Simulation summary

## Mg5PdPt4 (P4/mmm)
r2SCAN meta-GGA results
energy above the convex hull: 4 meV/atom
E_coh: 4.41 eV/atom
electronic density of states at the Fermi level N(EF): 0.19 per eV per atom
band-structure Sommerfeld coefficient γ_band: 4.6 mJ/(mol K²)
mass per unit volume: 10.82 g/cc
formation energy E_f calculated with spin–orbit coupling (SOC): -0.842 eV/atom

## V3Ni2Pd2As4 (Pm)
r2SCAN meta-GGA results
energy above the convex hull: 46 meV/atom
E_coh: 4.36 eV/atom
electronic density of states at the Fermi level N(EF): 0.49 per eV per atom
band-structure Sommerfeld coefficient γ_band: 12.6 mJ/(mol K²)
mass per unit volume: 7.77 g/cc

## Ni2Pt9Au (P4/mmm)
r2SCAN meta-GGA results
energy above the convex hull: 34 meV/atom
E_coh: 5.36 eV/atom
electronic density of states at the Fermi level N(EF): 1.21 per eV per atom
band-structure Sommerfeld coefficient γ_band: 34.3 mJ/(mol K²)
mass per unit volume: 19.36 g/cc
formation energy E_f calculated with spin–orbit coupling (SOC): -0.031 eV/atom

## Mg12Au2Ga5 (C2/m)
r2SCAN meta-GGA results
energy above the convex hull: 84 meV/atom
E_coh: 2.38 eV/atom
electronic density of states at the Fermi level N(EF): 0.32 per eV per atom
band-structure Sommerfeld coefficient γ_band: 14.1 mJ/(mol K²)
mass per unit volume: 4.56 g/cc
formation energy E_f calculated with spin–orbit coupling (SOC): -0.203 eV/atom

## MnGaB (Cmmm)
r2SCAN meta-GGA results
energy above the convex hull: 86 meV/atom
electronic density of states at the Fermi level N(EF): 0.27 per eV per atom
band-structure Sommerfeld coefficient γ_band: 1.92 mJ/(mol K²)
mass per unit volume: 6.43 g/cc

## Sc6RuIn3 (P2_1/m)
r2SCAN meta-GGA results
energy above the convex hull: 53 meV/atom
E_coh: 4.26 eV/atom
electronic density of states at the Fermi level N(EF): 0.51 per eV per atom
band-structure Sommerfeld coefficient γ_band: 12.1 mJ/(mol K²)
mass per unit volume: 5.51 g/cc

## Ti6CrRh5 (Cmmm)
r2SCAN meta-GGA results
energy above the convex hull: 11 meV/atom
E_coh: 5.60 eV/atom
electronic density of states at the Fermi level N(EF): 0.88 per eV per atom
band-structure Sommerfeld coefficient γ_band: 24.8 mJ/(mol K²)
mass per unit volume: 8.16 g/cc

## Hf5Ir3 (P6_3/mcm)
r2SCAN meta-GGA results
energy above the convex hull: 18 meV/atom
E_coh: 7.50 eV/atom
electronic density of states at the Fermi level N(EF): 0.87 per eV per atom
band-structure Sommerfeld coefficient γ_band: 16.48 mJ/(mol K²)
mass per unit volume: 16.24 g/cc
formation energy E_f calculated with spin–orbit coupling (SOC): -0.867 eV/atom

## VAlGe (P3_212)
r2SCAN meta-GGA results
energy above the convex hull: 68 meV/atom
E_coh: 4.28 eV/atom
electronic density of states at the Fermi level N(EF): 0.41 per eV per atom
band-structure Sommerfeld coefficient γ_band: 2.94 mJ/(mol K²)
mass per unit volume: 5.72 g/cc

## YGeSe (P4/nmm)
r2SCAN meta-GGA results
energy above the convex hull: 109 meV/atom
E_coh: 4.87 eV/atom
electronic density of states at the Fermi level N(EF): 0.30 per eV per atom
band-structure Sommerfeld coefficient γ_band: 2.10 mJ/(mol K²)
mass per unit volume: 5.90 g/cc

## LiAmVF6 (P-31c)
r2SCAN+U results
energy above the convex hull: 49 meV/atom
electronic density of states at the Fermi level N(EF): 0.38 per eV per atom
band-structure Sommerfeld coefficient γ_band: 8.10 mJ/(mol K²)
mass per unit volume: 5.70 g/cc
formation energy E_f calculated with spin–orbit coupling (SOC): -3.457 eV/atom

## PuTe (Pm-3m)
r2SCAN+rVV10 results
energy above the convex hull: 29 meV/atom
E_coh: 4.52 eV/atom
electronic density of states at the Fermi level N(EF): 0.99 per eV per atom
band-structure Sommerfeld coefficient γ_band: 4.68 mJ/(mol K²)
mass per unit volume: 11.19 g/cc
formation energy E_f calculated with spin–orbit coupling (SOC): -1.344 eV/atom
expt.: PuTe (NaCl type, Fm-3m): density 10.33 g/cm³ (from X-ray cell)

## ZrFeBC (P4/nmm)
r2SCAN meta-GGA results
energy above the convex hull: 90 meV/atom
E_coh: 6.62 eV/atom
electronic density of states at the Fermi level N(EF): 0.23 per eV per atom
band-structure Sommerfeld coefficient γ_band: 2.20 mJ/(mol K²)
mass per unit volume: 6.51 g/cc

## Ni3CoSe4 (P-43m)
r2SCAN meta-GGA results
energy above the convex hull: 49 meV/atom
E_coh: 3.89 eV/atom
electronic density of states at the Fermi level N(EF): 0.63 per eV per atom
band-structure Sommerfeld coefficient γ_band: 11.92 mJ/(mol K²)
mass per unit volume: 6.14 g/cc

## Tl3Pu2HfSe6 (C2/m)
r2SCAN+rVV10 results
energy above the convex hull: 31 meV/atom
E_coh: 4.41 eV/atom
electronic density of states at the Fermi level N(EF): 0.59 per eV per atom
band-structure Sommerfeld coefficient γ_band: 16.6 mJ/(mol K²)
mass per unit volume: 8.56 g/cc
formation energy E_f calculated with spin–orbit coupling (SOC): -1.237 eV/atom

## TaCo4Al5 (P4/mmm)
r2SCAN meta-GGA results
energy above the convex hull: 21 meV/atom
E_coh: 4.97 eV/atom
electronic density of states at the Fermi level N(EF): 0.31 per eV per atom
band-structure Sommerfeld coefficient γ_band: 7.3 mJ/(mol K²)
mass per unit volume: 7.40 g/cc
formation energy E_f calculated with spin–orbit coupling (SOC): -0.485 eV/atom